DFT results

| Crystal | Symmetry | System | Method | Remark | Result |
|---|---|---|---|---|---|
| AuAgPdSe | Amm2 | 1 + 1 superlattice | DFT-HSE06 | - | density of states within about 0.4 eV of the Fermi energy 0.190 states/eV per atom |
| AgCuZr₆ | I4/mmm | - | DFT-r2SCAN | - | perceptual lightness L* 83; redness (a*) 1; CIE b* 6; metric chroma C*ab 7 |
| LaPS₄ | I4₁/acd | H at an interstitial site (Hᵢ), in the growth that favours it most | r²SCAN+rVV10 with HSE06 band edges | further charges may be stable | defect formation energy at mid-gap 1.35 eV |
| LiLa2Rh4As3 | P-4m2 | - | DFT-r2SCAN | - | λ at the reflectance dip 550 nm; reflectivity at the bottom of the spectral dip 45 % |